DFT results

Compound & Space group & Method & Result \\
\hline
orthorhombic Cs2TaSbTe2 & Cmcm, orthorhombic & DFT (PBE) & total spin moment 0.00 μB/formula unit \\
Mg$_8$NiRh$_{12}$CuAs$_{12}$ & Pm$\bar{3}$m, cubic & r2SCAN meta-GGA & net magnetic moment 0.00 μB per formula unit \\
CaNiPt$_4$ & Cmmm, orthorhombic & r2SCAN meta-GGA & net magnetic moment 0.00 μB per formula unit \\
Ti$_4$SiC$_2$ & P6$_3$/mmc, hexagonal & r2SCAN meta-GGA & net moment per formula unit 0.00 μB \\